First-principles data

BeAl2S4 in I-4 by r2SCAN shifted to the HSE06 gap => E_onset (direct absorption, α = 1/μm) 4.53 eV, calculated absorption onset energy minus bandgap 0.60 eV, E_onset (direct absorption, α = 10/μm) 5.45 eV, α_dir(589 nm) 0.00 per μm, ideal solar cell efficiency η (thickness L = 0.5 μm, direct absorption) 0.0 %
Np2 O9 Rb3 Sc1 in No. 164 by r2SCAN shifted to the HSE06 gap => E_onset (direct absorption, α = 1/μm) 3.83 eV, calculated absorption onset energy minus bandgap 0.47 eV, E_onset (direct absorption, α = 10/μm) 3.92 eV, α_dir(589 nm) 0.00 per μm, ideal solar cell efficiency η (thickness L = 0.5 μm, direct absorption) 0.2 %
orthorhombic-I hafnium oxide by r2SCAN shifted to the HSE06 gap => E_onset (direct absorption, α = 1/μm) 6.18 eV, calculated absorption onset energy minus bandgap 0.21 eV, E_onset (direct absorption, α = 10/μm) 6.74 eV, α_dir(589 nm) 0.00 per μm, ideal solar cell efficiency η (thickness L = 0.5 μm, direct absorption) 0.0 %
Br1 Cl2 Ga1 Sr1 in No. 11 by r2SCAN+rVV10 shifted to the HSE06 gap => E_onset (direct absorption, α = 1/μm) 4.53 eV, calculated absorption onset energy minus bandgap 0.29 eV, E_onset (direct absorption, α = 10/μm) 4.86 eV, α_dir(589 nm) 0.00 per μm, ideal solar cell efficiency η (thickness L = 0.5 μm, direct absorption) 0.0 %
C₁₆H₁₅N₃ in No. 2 by r2SCAN+rVV10 shifted to the HSE06 gap => E_onset (direct absorption, α = 1/μm) 3.03 eV, calculated absorption onset energy minus bandgap 0.00 eV, E_onset (direct absorption, α = 10/μm) 3.30 eV, α_dir(589 nm) 0.00 per μm, ideal solar cell efficiency η (thickness L = 0.5 μm, direct absorption) 4.3 %
C₂₁H₂₃NO₅S in No. 1 by r2SCAN+rVV10 shifted to the HSE06 gap => E_onset (direct absorption, α = 1/μm) 4.08 eV, calculated absorption onset energy minus bandgap 0.02 eV, E_onset (direct absorption, α = 10/μm) 4.56 eV, α_dir(589 nm) 0.00 per μm, ideal solar cell efficiency η (thickness L = 0.5 μm, direct absorption) 0.0 %
Cr1 F4 Mn1 in No. 14 by r2SCAN+U shifted to the HSE06 gap => E_onset (direct absorption, α = 1/μm) 3.88 eV, calculated absorption onset energy minus bandgap 0.28 eV, E_onset (direct absorption, α = 10/μm) 6.05 eV, α_dir(589 nm) 0.00 per μm, ideal solar cell efficiency η (thickness L = 0.5 μm, direct absorption) 0.2 %
Al2 S5 Se1 Zn3 in No. 146 by r2SCAN shifted to the HSE06 gap => E_onset (direct absorption, α = 1/μm) 3.65 eV, calculated absorption onset energy minus bandgap 0.21 eV, E_onset (direct absorption, α = 10/μm) 4.52 eV, α_dir(589 nm) 0.00 per μm, ideal solar cell efficiency η (thickness L = 0.5 μm, direct absorption) 0.9 %
C₉H₁₂LiNO₃ in No. 2 by r2SCAN+rVV10 shifted to the HSE06 gap => E_onset (direct absorption, α = 1/μm) 4.87 eV, calculated absorption onset energy minus bandgap 0.10 eV, E_onset (direct absorption, α = 10/μm) 5.04 eV, α_dir(589 nm) 0.00 per μm, ideal solar cell efficiency η (thickness L = 0.5 μm, direct absorption) 0.0 %
Ba6 Ga4 O15 Sc2 in No. 13 by r2SCAN shifted to the HSE06 gap => E_onset (direct absorption, α = 1/μm) 5.21 eV, calculated absorption onset energy minus bandgap 0.07 eV, E_onset (direct absorption, α = 10/μm) 6.18 eV, α_dir(589 nm) 0.00 per μm, ideal solar cell efficiency η (thickness L = 0.5 μm, direct absorption) 0.0 %
Br2 O11 Te6 in No. 63 by r2SCAN+rVV10 shifted to the HSE06 gap => E_onset (direct absorption, α = 1/μm) 3.90 eV, calculated absorption onset energy minus bandgap 0.23 eV, E_onset (direct absorption, α = 10/μm) 4.06 eV, α_dir(589 nm) 0.00 per μm, ideal solar cell efficiency η (thickness L = 0.5 μm, direct absorption) 0.1 %
Yb(BH4)2 in P42/m by r2SCAN shifted to the HSE06 gap+SOC => E_onset (direct absorption, α = 1/μm) 2.91 eV, calculated absorption onset energy minus bandgap 0.05 eV, E_onset (direct absorption, α = 10/μm) 3.10 eV, α_dir(589 nm) 0.00 per μm, ideal solar cell efficiency η (thickness L = 0.5 μm, direct absorption) 5.6 %